Computed values

Calculations on Rb3Mg2H7 in I4/mmm with r2SCAN+rVV10 yield a unit cell volume (24 atoms) of 373.0 Å³ and a volume per atom of 15.54 Å³.